Calculated properties

A zinc–vacancy defect pair (Zn_{In}–V_{In}) in zinc-blende InP was studied in HSE06 (remark: Zn_In–v_In(0) can rearrange into a lower defect; the host may rearrange around Zn_In–v_In(0); Zn_In–v_In can rearrange into a lower defect; shallow levels aren't counted), where its highest stable charge equals 0 e.

Interstitial H next to interstitial O in diamond cubic Si (Fd-3m) was studied in HSE06 (remark: shallow levels aren't counted), where its highest stable charge equals 1 e and its lowest stable charge equals -1 e.

A germanium–sulfur defect pair (Ge_{C}–S_{C}) in cubic C (Fd-3m) was studied in HSE06 (remark: shallow levels aren't counted), where its highest stable charge equals 2 e and its lowest stable charge equals -1 e.

Within HSE06, an indium–vacancy defect pair (In_{Sn}–V_{Sn}) in α-SnO (P4/nmm) (remark: shallow levels aren't counted) is found to have a highest stable charge of -1 e and a lowest stable charge of -3 e.

Within HSE06, a vacancy of B next to interstitial H in BN (F-43m) (remark: shallow levels aren't counted) is found to have a highest stable charge of 1 e and a lowest stable charge of -2 e.

Within HSE06, a tin–vacancy defect pair (Sn_{In}–V_{O}) in monoclinic InGaZnO4 (P2/m) (an ordered alloy) (remark: shallow levels aren't counted) is found to have a highest stable charge of 3 e and a lowest stable charge of 1 e.